Compound & Symmetry & Theory & Average electron effective mass [m_e] \\
\hline
triclinic Br3Cl & P-1, No. 2 & r2SCAN+rVV10 & 1.50 \\